Calculated properties

| crystal | space group | method | unit cell volume (10 atoms) [Å³] |
|---|---|---|---|
| Ba2BiNbO6 | P4/mmm | DFT-LDA | 154.7 |